triclinic CrO₅P (P1̄, triclinic)
functional: HSE06
magnitude of the largest Cr magnetic moment within atomic spheres: 0.86 μ_B
magnitude of the largest O magnetic moment within atomic spheres: 0.22 μ_B

BaSr2MnO5 (I4/mcm)
functional: HSE06
magnitude of the largest Mn magnetic moment within atomic spheres: 2.33 μ_B

monoclinic Br₄KMnRb (P2₁/m, monoclinic)
functional: HSE06
magnitude of the largest Mn magnetic moment within atomic spheres: 4.40 μ_B

CsIn2CrF6 (Pnnm)
functional: HSE06
magnitude of the largest Cr magnetic moment within atomic spheres: 2.45 μ_B

monoclinic Ag₃Cl₇Mn (Cm, monoclinic)
functional: HSE06
magnitude of the largest Mn magnetic moment within atomic spheres: 3.78 μ_B
magnitude of the largest Ag magnetic moment within atomic spheres: 0.17 μ_B
magnitude of the largest Cl magnetic moment within atomic spheres: 0.12 μ_B

trigonal Ce₂I₆K (P3̄1m, trigonal)
functional: HSE06
magnitude of the largest Ce magnetic moment within atomic spheres: 1.29 μ_B

SrCuMg(PO4)2 (P-1)
functional: HSE06
magnitude of the largest Cu magnetic moment within atomic spheres: 0.77 μ_B

Ag2CuNiO4 (P2/m)
functional: HSE06
magnitude of the largest Ni magnetic moment within atomic spheres: 1.20 μ_B
magnitude of the largest Cu magnetic moment within atomic spheres: 1.06 μ_B
magnitude of the largest O magnetic moment within atomic spheres: 0.36 μ_B

trigonal Ba₃CaIr₂O₉ (P3̄m1, trigonal)
functional: HSE06
magnitude of the largest Ir magnetic moment within atomic spheres: 0.86 μ_B
magnitude of the largest O magnetic moment within atomic spheres: 0.24 μ_B

tetragonal OPaPo (P4/nmm, tetragonal)
functional: HSE06
magnitude of the largest Pa magnetic moment within atomic spheres: 0.82 μ_B

monoclinic FI₆Li₄V (Cm, monoclinic)
functional: HSE06
magnitude of the largest V magnetic moment within atomic spheres: 1.97 μ_B

monoclinic Ag₂CrF₈H₂ (C2/m, monoclinic)
functional: HSE06
magnitude of the largest Cr magnetic moment within atomic spheres: 2.32 μ_B
magnitude of the largest Ag magnetic moment within atomic spheres: 0.30 μ_B

triclinic Br₆InTl₂V (P1̄, triclinic)
functional: HSE06
magnitude of the largest V magnetic moment within atomic spheres: 1.85 μ_B

trigonal CdCl₆KRu (P312, trigonal)
functional: HSE06
magnitude of the largest Ru magnetic moment within atomic spheres: 0.77 μ_B

rhombohedral BiHo₆O₁₂ (R3̄, rhombohedral)
functional: HSE06
remark: 4f moments left out
magnitude of the largest O magnetic moment within atomic spheres: 0.17 μ_B

trigonal I₆MnTh (P3̄1m, trigonal)
functional: HSE06
magnitude of the largest Mn magnetic moment within atomic spheres: 4.62 μ_B